Simulation summary

ZrNbC [Pnma] by r²SCAN => conventional cell volume (Z = 4) 187.2 Å³, volume per atom 15.60 Å³
SbInF6 [R-3, #148] by WC => unit-cell volume (hexagonal axes, 24 atoms) 378.0 Å³